crystal  symmetry  system  functional  remark  result
Zr3SnC  Cmcm  -  DFT (r2SCAN)  -  imaginary dielectric function ε$_{2}$ (interband only) at 0.5 eV 37; imaginary dielectric function ε$_{2}$ (interband only) at 0.75 eV 26; imaginary dielectric function ε$_{2}$ (interband only) at 1 eV 18; imaginary dielectric function ε$_{2}$ (interband only) at 1.25 eV 17; imaginary dielectric function ε$_{2}$ (interband only) at 1.5 eV 18; imaginary dielectric function ε$_{2}$ (interband only) at 2 eV 15
Ir$_{8}$Pd(110) surface  #139  11.5 Å film  MS1  -  workfunction 5.67 eV
Ce2BiN  P4/nmm  -  r2SCAN+rVV10  -  bulk modulus K 60 GPa
Cu$_{3}$Bi  #194  -  DFT-PBEsol  without LO-TO splitting  highest Γ-point phonon frequency 218 cm⁻¹
NiPd$_{3}$Al$_{4}$  #123  -  DFT (r2SCAN)  -  formation enthalpy -0.83 eV/atom
CuHgSeBr  Pmma  Br vacancy, site 2e at 0.25 0 0.05, in equilibrium with the phases into which the crystal would decompose  r2SCAN+rVV10 with HSE06 band edges  further charges may be stable  formation energy with the Fermi level at midgap 1.24 eV
La2PtGa5  Cmcm  -  DFT (r2SCAN)  -  La 5d projected DOS at the Fermi level (states/eV per La atom) 0.44; La 4f projected DOS at the Fermi level (states/eV per La atom) 0.067; Pt 5d projected DOS at the Fermi level (states/eV per Pt atom) 0.17; Ga 4s projected DOS at the Fermi level (states/eV per Ga atom) 0.019; Ga 4p projected DOS at the Fermi level (states/eV per Ga atom) 0.20
olivine manganese orthogermanate  -  -  DFT (r2SCAN)  -  modulus of rigidity 44 GPa; Young's modulus (Y) 118 GPa